Calculated properties

At the r²SCAN+U level, WMoF₆ in R-3, No. 148 shows a vibrational entropy (50 K) of 19.2 J/(mol K), a vibrational entropy (100 K) of 61.6 J/(mol K), a vibrational entropy (200 K) of 140.8 J/(mol K), a vibrational entropy (298 K) of 203.2 J/(mol K), a vibrational entropy (600 K) of 328.8 J/(mol K) and a vibrational entropy (1000 K) of 428.0 J/(mol K).
According to DFT-r2SCAN, NdPd₂Ge in Pnma, No. 62 has an energy above hull of 0.0 meV/atom, a states at Fermi level of 0.40 per eV per atom, an unenhanced Sommerfeld coefficient of 3.72 mJ/(mol K²) and a density of 9.30 g/cm³.
At the PBEsol+DMFT level, CrMoPt₂Ni₁₂ in Cmmm, No. 65 ([001], [010] shear strain component = +4.5%) shows an electronic heat capacity coefficient γ of 100.21 mJ/(mol K²).
At the DFT-r2SCAN level, MoAl₅ in P6₃22, No. 182 shows an energy above hull of 0.0 meV/atom, a cohesive energy of 4.20 eV/atom, a states at Fermi level of 0.16 per eV per atom, an unenhanced Sommerfeld coefficient of 2.22 mJ/(mol K²) and a density of 4.22 g/cm³. Measurements on MoAl5 (phase not stated) find a density of 3.981 g/cm³ (X-ray).
According to ab initio molecular dynamics (r²SCAN, at a learned potential's melting point), LuRuGe in P-62m, No. 189 has a heat of fusion by ab initio dynamics of 105.0 kJ/mol, a change of volume on melting of 10.2 %, a volume of the crystal at the calculated melting point, by ab initio dynamics of 18.56 Å³ per atom, a density of the melt at the calculated melting point, by ab initio dynamics of 9.44 g/cm³, a mean diffusion coefficient of the melt's atoms at the calculated melting point, by ab initio dynamics of 1.1 10⁻⁵ cm²/s and a density of states at the Fermi level of the melt at the calculated melting point, by ab initio dynamics of 0.68 per eV and atom.
At the r²SCAN+rVV10 level, hexagonal LaBr₃ in P6₃/m, No. 176 shows an isochoric heat capacity (50 K) of 48.4 J/(mol K), an isochoric heat capacity (100 K) of 80.8 J/(mol K), an isochoric heat capacity (200 K) of 94.4 J/(mol K), an isochoric heat capacity (298 K) of 97.2 J/(mol K), an isochoric heat capacity (600 K) of 99.2 J/(mol K) and an isochoric heat capacity (1000 K) of 99.6 J/(mol K). When it is measured, the heat capacity is 24.429 cal/(mol K) (298 K).
At the r²SCAN+rVV10, harmonic level, Ba(O₂)₂ in R-3m, No. 166 shows a ratio of the lowest phonon gap's upper edge to its lower (1 if there is no gap) by r2SCAN of 1.29, a zero-point energy by r2SCAN of 56.5 meV per atom and a vibrational entropy at 298 K by r2SCAN of 138.5 J/(mol K).
At the DFT-r2SCAN level, Pd₇P₃ in R-3, No. 148 shows an energy above hull of 5 meV/atom, a cohesive energy of 4.39 eV/atom, a states at Fermi level of 0.35 per eV per atom, an unenhanced Sommerfeld coefficient of 8.2 mJ/(mol K²) and a density of 9.42 g/cm³. Experiment gives Pd7P3 (rhombohedral, R3) a density of 9.53 g/cm³ (X-ray density, X-ray diffraction).
At the DFT-r2SCAN level, LaRuSi in P4/nmm shows an energy above hull of 0.0 meV/atom, a cohesive energy of 5.81 eV/atom, a states at Fermi level of 0.73 per eV per atom, an unenhanced Sommerfeld coefficient of 5.19 mJ/(mol K²) and a density of 6.86 g/cm³.
According to DFT-r2SCAN, CaAuP in P6₃/mmc, No. 194 has an entropy at 298.15 K of 110.04 J/(mol K).
According to PBEsol+DMFT, LuTi₂Co₃ in P4/mmm, No. 123 has an electronic heat capacity coefficient γ of 25.782 mJ/(mol K²).
At the PBEsol+DMFT level, HfZr₃Mo₂Si₄ in Immm, No. 71 shows an electronic heat capacity coefficient γ of 7.43 mJ/(mol K²).
According to DFT-r2SCAN, LaIrSn₂ in Immm, No. 71 has an energy above hull of 0.0 meV/atom, a cohesive energy of 5.18 eV/atom, a states at Fermi level of 0.38 per eV per atom, an unenhanced Sommerfeld coefficient of 3.60 mJ/(mol K²), a density of 9.63 g/cm³ and a formation energy with spin-orbit coupling of -0.777 eV/atom.
According to DFT-r2SCAN, YMnGe in P4/nmm, No. 129 has an energy above hull of 0.0 meV/atom, a cohesive energy of 4.46 eV/atom, a states at Fermi level of 0.25 per eV per atom, an unenhanced Sommerfeld coefficient of 1.80 mJ/(mol K²) and a density of 5.98 g/cm³.
According to r²SCAN+rVV10, VTeSe in P-1 has an energy above hull of 116 meV/atom, a cohesive energy of 4.02 eV/atom, a states at Fermi level of 0.32 per eV per atom, an unenhanced Sommerfeld coefficient of 2.28 mJ/(mol K²), a density of 6.06 g/cm³ and a formation energy with spin-orbit coupling of -0.636 eV/atom.
At the DFT-r2SCAN level, MnPd₃In in C2/c, No. 15 shows an energy above hull of 45 meV/atom, a cohesive energy of 4.10 eV/atom, a states at Fermi level of 0.34 per eV per atom, an unenhanced Sommerfeld coefficient of 4.00 mJ/(mol K²) and a density of 10.21 g/cm³.